{"formula": "LiAlH2", "sg": "Cmcm", "xc": "HSE06 hybrid DFT", "unit cell volume [Å³]": 213.8, "number of atoms in the cell": 16, "volume per atom [Å³]": 13.36}
{"formula": "MgCo2As2", "sg": "Fmmm", "xc": "HSE06 hybrid DFT", "remark": "doubtful", "unit cell volume [Å³]": 299.5, "number of formula units Z": 4}
{"formula": "Ta2WGe2", "sg": "P4/mbm", "xc": "DFT (PBEsol)", "unit cell volume [Å³]": 158.7, "number of formula units Z": 2, "volume per atom [Å³]": 15.87}
{"formula": "HoZnPO", "sg": "P4/nmm", "xc": "r2SCAN meta-GGA", "unit cell volume [Å³]": 128.4, "number of atoms in the cell": 8}
{"formula": "Tl2PtI5", "sg": "Fmmm", "xc": "r2SCAN+rVV10", "unit cell volume [Å³]": 1254, "number of formula units Z": 4}
{"formula": "Sc6InGaB2", "sg": "Fm-3m", "xc": "r2SCAN meta-GGA", "unit cell volume (40 atoms) [Å³]": 803.2}
{"formula": "PtNiGeSi", "sg": "P21", "xc": "DFT (PBE)", "unit cell volume [Å³]": 115.4, "number of formula units Z": 2}
{"formula": "Pt2Co2Cu11Ni", "sg": "I4/mmm", "xc": "DFT (PBE)", "unit cell volume [Å³]": 394.0, "number of formula units Z": 2}
{"formula": "BaCuTiO4", "sg": "I4mm", "xc": "MACE-MPA-0 (machine-learned potential)", "unit cell volume (Z = 2) [Å³]": 183.6}
{"formula": "α-dimagnesium silicate", "xc": "rigid-ion Morse (force field)", "unit cell volume (28 atoms) [Å³]": 296.4, "volume per atom [Å³]": 10.58}
{"formula": "Na2MoO3(TeO3)", "sg": "R3", "xc": "r2SCAN meta-GGA", "unit cell volume (hexagonal axes, 30 atoms) [Å³]": 412.8, "volume per atom [Å³]": 13.76}
{"formula": "Mo2Ir5Pt", "sg": "Amm2", "xc": "DFT (PBEsol)", "unit cell volume [Å³]": 229.6, "number of atoms in the cell": 16}
{"formula": "brannerite-type zinc metavanadate", "sg": "C2/m", "xc": "r2SCAN meta-GGA", "unit cell volume (18 atoms) [Å³]": 200.3}
{"formula": "Pb2BiVO6", "sg": "Pmm2", "xc": "DFT (PBEsol)", "unit cell volume (10 atoms) [Å³]": 159.7}
{"formula": "SnSi2", "sg": "I-4m2", "xc": "MACE-MPA-0 (machine-learned potential)", "unit cell volume [Å³]": 300.4, "number of atoms in the cell": 12}
{"formula": "Ag3Cd", "sg": "Pnnm", "xc": "DFT (PBEsol)", "unit cell volume (Z = 2) [Å³]": 138.7}